Simulation summary

| crystal | space group | theory | cell volume V [Å³] | number of formula units Z | volume per atom [Å³] |
|---|---|---|---|---|---|
| Hf3TiO8 | P-4m2, no. 115 | SevenNet-l3i5 (machine-learned potential) | 131.7 | 1 | 10.97 |